DFT results

[r2SCAN+rVV10] 1L-MoSSe (S side down) in contact with Cr(110) (remark: the sheet didn't stay whole): unrelaxed W_sep = 2.10 J m⁻², sheet-to-surface distance = 2.05 angstrom, contact work function = 4.97 eV, change in vacuum level upon adsorption of the 2D material = -0.703 eV